Computed values

When karrooite (magnesium dititanate) (space group Cmcm) (temperature: 300, carriers: holes, doping: 19) is calculated with AMSET in r2SCAN, the AMSET-calculated hole mobility μ_h at 300 K is 21 cm²/Vs, the AMSET thermopower at 300 K for 10¹⁹ cm⁻³ hole doping is 470 μV/K and the maximum p-type power factor at 300 K from AMSET is 60.7 μW/(cm K²).